Simulation summary

[r2SCAN] Ta2Ba2O7 (Imma, No. 74): rate of change of the band gap with pressure = 11.3 meV/GPa, computed ∂E_g/∂(ln V) = -1.76 eV, bulk modulus = 156 GPa
[r²SCAN+rVV10] Zr2Te4O11Cl2 (P-1): rate of change of the band gap with pressure = -24.6 meV/GPa, computed ∂E_g/∂(ln V) = 0.77 eV, computed V(∂E_g^dir/∂V) = 1.13 eV, bulk modulus = 31.3 GPa